DFT results

Task: estimate the r2SCAN meta-GGA result for BaRuO$_{4}$ (space group P2$_{1}$/c, #14) (remark: without LO-TO splitting).
Answer: maximum zone-center phonon frequency (no LO-TO splitting) 858 1/cm

Q: What does PET-MAD-S 1.6 (machine-learned potential) give for Ti$_{3}$Ru$_{4}$Ir (space group R$\bar{3}$m, #166) (remark: without LO-TO splitting)?
A: The maximum zone-center phonon frequency (no LO-TO splitting) is 296 1/cm.

Q: What does HSE06 hybrid DFT give for MgScTa (space group P3m1, #156) (remark: without LO-TO splitting)?
A: The maximum zone-center phonon frequency (no LO-TO splitting) is 267 1/cm.

Q: What does r2SCAN meta-GGA give for hexagonal perovskite Ba$_{3}$MgRu$_{2}$O$_{9}$ (remark: without LO-TO splitting)?
A: The maximum zone-center phonon frequency (no LO-TO splitting) is 766 1/cm.

Q: What does SevenNet-l3i5 (machine-learned potential) give for RbPbGeO$_{3}$F (space group P$\bar{6}$m2, #187) (remark: without LO-TO splitting)?
A: The maximum zone-center phonon frequency (no LO-TO splitting) is 803 1/cm.

Task: estimate the PET-OMat-S (machine-learned potential) result for Ir3PtGa4 (space group P4/mmm) (remark: without LO-TO splitting).
Answer: maximum zone-center phonon frequency (no LO-TO splitting) 246 1/cm

Task: estimate the MACE-MPA-0 (machine-learned potential) result for Sr$_{3}$ZnO$_{4}$ (space group Amm2, #38) (remark: without LO-TO splitting).
Answer: maximum zone-center phonon frequency (no LO-TO splitting) 460 1/cm

Task: estimate the r²SCAN+rVV10 result for HfTeSe (space group C2/m, #12) (remark: without LO-TO splitting).
Answer: maximum zone-center phonon frequency (no LO-TO splitting) 206 1/cm

Q: What does r²SCAN+U give for Ba$_{3}$CrTi$_{2}$O$_{9}$ (space group C2/m, #12) (remark: has imaginary modes; without LO-TO splitting)?
A: The maximum zone-center phonon frequency (no LO-TO splitting) is 733 1/cm.

Q: What does SevenNet-0+D3(BJ) (machine-learned potential) give for HgAlAsSe (space group R3m) (remark: without LO-TO splitting)?
A: The maximum zone-center phonon frequency (no LO-TO splitting) is 319 1/cm.

Task: estimate the PET-MAD-S 1.6 (machine-learned potential) result for Sc$_{3}$Ru$_{2}$In$_{3}$ (space group P$\bar{6}$2m, #189) (remark: without LO-TO splitting).
Answer: maximum zone-center phonon frequency (no LO-TO splitting) 225 1/cm

Q: What does r2SCAN meta-GGA give for Nb$_{2}$Se$_{3}$ (space group P2$_{1}$/m, #11) (remark: has imaginary modes; without LO-TO splitting)?
A: The maximum zone-center phonon frequency (no LO-TO splitting) is 307 1/cm.

Q: What does r2SCAN meta-GGA give for ZrCu$_{2}$P$_{2}$ (space group P$\bar{3}$m1, #164) (remark: without LO-TO splitting)?
A: The maximum zone-center phonon frequency (no LO-TO splitting) is 351 1/cm.

Q: What does HSE06 hybrid DFT give for Heusler MnPd$_{2}$In (remark: without LO-TO splitting)?
A: The maximum zone-center phonon frequency (no LO-TO splitting) is 181 1/cm.

Q: What does DFT (PBEsol) give for Fe3TlCd2 (space group P4/mmm) (remark: without LO-TO splitting)?
A: The maximum zone-center phonon frequency (no LO-TO splitting) is 219 1/cm.

Q: What does HSE06 hybrid DFT give for ZnIn$_{4}$P$_{4}$Se (space group R3m, #160) (remark: without LO-TO splitting)?
A: The maximum zone-center phonon frequency (no LO-TO splitting) is 355 1/cm.

Q: What does GFN1-xTB (tight binding) give for Si$_{2}$CGe (space group P$\bar{4}$m2, #115) (remark: without LO-TO splitting)?
A: The maximum zone-center phonon frequency (no LO-TO splitting) is 540 1/cm.

Task: estimate the r²SCAN+U+rVV10 result for CoS$_{2}$O$_{6}$F$_{2}$ (space group P$\bar{3}$, #147) (remark: without LO-TO splitting).
Answer: maximum zone-center phonon frequency (no LO-TO splitting) 1237 1/cm

Q: What does r²SCAN+U give for Ti$_{2}$V$_{2}$O$_{7}$ (space group C2/m, #12) (remark: has imaginary modes; without LO-TO splitting)?
A: The maximum zone-center phonon frequency (no LO-TO splitting) is 913 1/cm.

Q: What does r2SCAN meta-GGA give for KB$_{3}$N$_{2}$H$_{12}$ (space group Cmcm, #63) (remark: has imaginary modes; without LO-TO splitting)?
A: The maximum zone-center phonon frequency (no LO-TO splitting) is 3477 1/cm.

Q: What does r²SCAN+U give for Y2Mn3Sb3O14 (space group C2/m) (remark: has imaginary modes; without LO-TO splitting)?
A: The maximum zone-center phonon frequency (no LO-TO splitting) is 810 1/cm.

Task: estimate the r²SCAN+rVV10 result for CaThBr$_{6}$ (space group Pmma, #51) (remark: has imaginary modes; without LO-TO splitting).
Answer: maximum zone-center phonon frequency (no LO-TO splitting) 206 1/cm

Task: estimate the PET-MAD-S 1.6 (machine-learned potential) result for Pt3Ag2Cu (space group P-3m1) (+2% uniaxial strain along [11-20], other dimensions held) (remark: without LO-TO splitting).
Answer: maximum zone-center phonon frequency (no LO-TO splitting) 230 1/cm

Q: What does r²SCAN+rVV10 give for Ba$_{2}$InSbP (space group P2$_{1}$/m, #11) (remark: has imaginary modes; without LO-TO splitting)?
A: The maximum zone-center phonon frequency (no LO-TO splitting) is 328 1/cm.